First-principles data

According to rev-vdW-DF2, Ge1 Sb4 Te4 (P3̄m1, No. 164) has a unit-cell volume (9 atoms) of 279.6 Å³ and a volume per atom of 31.07 Å³.

At the GGA-PBEsol level, Ba3 Se7 Th1 (Imm2, No. 44) shows a conventional cell volume (Z = 2) of 672.3 Å³ and a volume per atom of 30.56 Å³.